Simulation summary

r2SCAN+rVV10 gives Ta2Ni (110) on a CaAgP (10-10) substrate a shortest distance across of 2.58 Å and an interface dipole of 0.67 eV.
r2SCAN+rVV10 predicts that rock-salt NbN (100) on a ScVO4 (110) substrate has a shortest distance across of 1.87 Å and an interface dipole of -2.00 eV.
r2SCAN+rVV10 gives BiOCl (001) on a MgRh2O4 (100) substrate a shortest distance across of 2.18 Å.
r2SCAN+rVV10 gives Fm-3m VH2(111) on Pnma Sr2Sn(100) a shortest distance across of 2.52 Å and an interface dipole of 2.12 eV.
r2SCAN+rVV10 predicts that ZrRu (100) on a CrBr3 (0001) substrate has a shortest distance across of 2.68 Å and an interface dipole of -1.16 eV.
r2SCAN+rVV10 gives Nb3Au (100) on a WO3 (001) substrate a shortest distance across of 2.09 Å and an interface dipole of -1.52 eV.
r2SCAN+rVV10 gives Pm-3m PrMg(100) on P63/mmc MoSe2(0001) a shortest distance across of 2.95 Å and an interface dipole of -1.79 eV.
r2SCAN+rVV10 predicts that P6422 TaSi2(10-11) on P-4m2 CdZnTe2(100) [zincblende (110)] has a shortest distance across of 2.53 Å and an interface dipole of 0.37 eV.
r2SCAN+rVV10 predicts that Fm-3m TiN(100) on Fm-3m Li3Sb(100) has a shortest distance across of 1.96 Å and an interface dipole of 0.432 eV.
r2SCAN+rVV10 gives MgSiAs2 (001) on a GaAs (100) substrate, fit 2 a shortest distance across of 2.35 Å.
r2SCAN+rVV10 predicts that InGaAs2 (001) [zincblende (100)] on a cubic CuI (100) substrate, fit 2 has a shortest distance across of 2.31 Å.
r2SCAN+rVV10 gives P6222 CrSi2(10-10) on Pnnm In4Te3(010) a shortest distance across of 2.58 Å.
r2SCAN+rVV10 predicts that Nb4AlC3 (0001) on a SiGe (110) substrate has a shortest distance across of 2.59 Å and an interface dipole of -0.130 eV.
r2SCAN+rVV10 gives trigonal GeO2 (10-11) on a cubic C (110) substrate a shortest distance across of 1.39 Å.
r2SCAN+rVV10 gives Y3Al5O12 (110) on a LaYO3 (100) substrate a shortest distance across of 1.75 Å.
r2SCAN+rVV10 gives R-3c LaCuO3(10-14) on Pnma YCrO3(001) a shortest distance across of 1.88 Å and an interface dipole of 1.18 eV.